When ThRu2SiC (Cmcm) is calculated with r2SCAN, the volume is 15.8 Å³/atom.
When Ni3PtZn4 (Pmmm) is calculated with r2SCAN, the phonon-limited resistivity at 300 K along the best direction in r2SCAN is 3.09 μΩ cm, the ratio of the highest to the lowest resistivity by direction in r2SCAN is 2.18, the phonon-limited resistivity at 77 K by Ziman's formula in r2SCAN is 0.76 μΩ cm, the rise of the phonon-limited resistivity with temperature at 300 K in r2SCAN is 0.358 % per K, the plasma energy in r2SCAN is 6.09 eV and the resistivity at 300 K of a square wire 8 nm wide in r2SCAN is 11.5 μΩ cm.